Formula  Space group  Case  Method  Remark  Result
V5CrFe4  P4/mmm  -  r2SCAN  doubtful  total magnetic moment per atom 0.27 μB per atom
InAl3Sb4  P-43m  -  r2SCAN  -  slope of E_g(T) at T = 300 K -0.34 meV/K; zero-point renormalization of the band gap -39 meV; band gap renormalization at 300 K -118 meV; change in band gap from 0 to 300 K -79 meV; isotropic average of the electronic dielectric tensor 11.00
germanium(111) covered by bismuth  -  -  r2SCAN  -  interfacial energy 0.36 J/m2
CeMgPt  P-62m  -  r2SCAN  -  abs(m_spin) on Ce (SOC) 0.97 Bohr magnetons; net spin magnetisation including spin-orbit coupling 1.17 μB per formula unit
Cu(111) on Mg-ended KMgF3(001) (cubic perovskite structure)  -  -  r²SCAN+rVV10 with HSE06 band edges  -  φ_Bn 5.00 eV
CuSn2(0 0 1) surface  Pnma  5.9 Å thick  HSE06  -  electron work function 4.41 eV
Tl2ZnSnBr6  R-3  -  r²SCAN+rVV10 shifted to the HSE06 gap  -  computed absorption threshold measured from the band-gap energy 0.51 eV; direct absorption edge (α = 10 μm⁻¹) 2.94 eV; direct absorption coefficient at 589 nm 0.00 per μm; limiting efficiency of a 0.5-micrometre-thick solar cell based on the direct absorption spectrum 5.0 %
Al2Ge2O7  P21/c  electrons  HSE06 + spin-orbit coupling  -  thermoelectric power at 600 K and a carrier density of 1e+18 cm⁻³ -463 uV/K; thermoelectric power at 600 K and a carrier density of 1e+19 cm⁻³ -269 uV/K; thermoelectric power at 600 K and a carrier density of 1e+20 cm⁻³ -103 uV/K
TlCeI4  C2/m  -  r²SCAN+rVV10  -  conduction-band effective mass 23.00 mₑ
LaTeO3F  P-1  -0.5% uniaxial deformation along [100]  r2SCAN  -  minimum optical phonon frequency ω_min at the Γ point (imaginary modes negative) 39.15 1/cm; relative permittivity ε_r (electronic contribution, averaged over directions) 3.087; directionally averaged long-wavelength refractive index 1.757
Cu23Ag17(0 0 1) surface  P1  -  the study of adsorption in HSE06 (starting from r²SCAN's structures)  on one of two sides that nearly tie  HSE06 adsorption energy of H -0.24 eV; E_ads(H) − E_ads(S) (HSE06) 0.84 eV
RbH  P63/mmc  -  r²SCAN+D4  -  minimum optical phonon frequency ω_min at the Γ point (imaginary modes negative) 55.88 1/cm; relative permittivity ε_r (electronic contribution, averaged over directions) 2.687; directionally averaged long-wavelength refractive index 1.639; signed birefringence (n_ε − n_ω) 0.015
Zn2TeSe  Cm  interstitial H  r²SCAN+rVV10 with HSE06 band edges  -  zero-phonon line for electron capture in charge state 0 1.47 eV; relaxation energy for electron capture in charge state 0 0.90 eV; average phonon energy ⟨ħω⟩ for electron trapping at a defect of charge 0 55 meV; classical barrier for nonradiative electron capture in the 0 charge state 0.09 eV
K4CeY3Se8  R-3m  -  r²SCAN+rVV10  -  energy above hull (E_hull) 4 meV per atom; cohesive energy 4.71 eV per atom; mass per unit volume 4.24 g cm⁻³
ZnBeS2  Pmn21  holes  r²SCAN + spin-orbit coupling  -  thermoelectric power at 300 K and a carrier density of 1e+18 cm⁻³ 548 uV/K; thermoelectric power at 300 K and a carrier density of 1e+19 cm⁻³ 350 uV/K; thermoelectric power at 300 K and a carrier density of 1e+20 cm⁻³ 154 uV/K; thermoelectric power at 300 K and a carrier density of 1e+21 cm⁻³ 38 uV/K
I4/mcm Mo2B(211) on P63/m LaBr3(10-11)  -  -  r²SCAN+rVV10  -  minimum distance across the interface d_min 2.64 angstrom; interface dipole Δ -0.0688 eV
Ca4Ir0.25Pd0.75O6  R-3c  random alloy  r2SCAN  -  cell volume per atom 12.7 A^3/atom
ZnCr(BO3)2  R-3  -  r²SCAN + spin-orbit coupling  -  magnetocrystalline anisotropy constant -0.46 MJ/m³; magnetic anisotropy energy (MAE) -0.25 meV per magnetic atom; spin part of the magnetisation 0.26 T
YRu2P2  I4/mmm  -  r2SCAN  -  average second-order on-site IFC of Y atoms 101 N/m; average second-order on-site IFC of Ru atoms 260 N/m; average second-order on-site IFC of P atoms 197 N/m
TbSF  P4/nmm  S on F's site  r²SCAN with HSE06 band edges  4f levels left out  ε(1+/0) − E_v 0.88 eV; E_c − ε(1+/0) 1.30 eV; ε(0/1-) − E_v 0.89 eV; E_c − ε(0/1-) 1.28 eV
PtPdSi  F-43m  -  WC  doubtful: the run may have ended in a false, metastable or unconverged electronic or spin state  density of electronic states g(E) within roughly 0.2 eV on either side of the Fermi level 1.155 states/eV per atom; Fermi velocity averaged over the Fermi surface 3.458 10⁵ m/s
Sr6Ag3Au  P21/m  -  r2SCAN  -  density of electronic states at ε_F 0.75 per eV per atom
Si7C  Amm2  strained +1.12% in shear between [100] and [001]  PBEsol  without LO-TO splitting  highest optical phonon frequency at Γ 627 1/cm
BaMg2ZnGa  I4mm  -  r2SCAN  -  free-carrier plasma energy without interband screening 4.28 eV; smallest principal Drude plasma energy ħω_p 3.74 eV; energy of the lowest plasmon mode 10.48 eV; localised surface plasmon Q factor (−ε_1/ε_2) for 633 nm light 0.36; solar energy absorption of an opaque layer 38 %; luminous transmittance T_lum for a 10 nm thin film 26 %